{"formula": "Cs2Zn3ScF12", "sg": "No. 166", "xc": "r2SCAN", "atomic volume [Å3/atom]": 15.9}
{"formula": "CaPd3B", "sg": "No. 11", "xc": "r2SCAN", "atomic volume [Å3/atom]": 15.6}
{"formula": "CuBe2B", "sg": "No. 62", "xc": "r2SCAN", "atomic volume [Å3/atom]": 8.3}
{"formula": "MgMnAuTe6", "sg": "Pca21", "xc": "r2SCAN", "atomic volume [Å3/atom]": 28.5}
{"formula": "TaWRu4", "sg": "No. 65", "xc": "HSE06", "atomic volume [Å3/atom]": 15.0}
{"formula": "Y6C2AsS3", "sg": "No. 12", "xc": "r2SCAN", "atomic volume [Å3/atom]": 20.4}
{"formula": "La3In2Ge", "sg": "No. 164", "xc": "r2SCAN", "atomic volume [Å3/atom]": 29.2}
{"formula": "Zr3Ta2Ge3", "sg": "No. 193", "xc": "r2SCAN", "atomic volume [Å3/atom]": 18.5}
{"formula": "Mn3Mg3Se2Te4", "sg": "No. 8", "xc": "SevenNet-l3i5 (machine-learned potential)", "atomic volume [Å3/atom]": 30.8}
{"formula": "Ni3Sb2Te2", "sg": "Cm", "xc": "r2SCAN", "atomic volume [Å3/atom]": 19.8}
{"formula": "PdGeTe", "sg": "No. 216", "xc": "PBEsol", "atomic volume [Å3/atom]": 21.4}
{"formula": "Cd2BaP2", "sg": "No. 139", "xc": "vdW-DF3-opt2", "atomic volume [Å3/atom]": 24.4}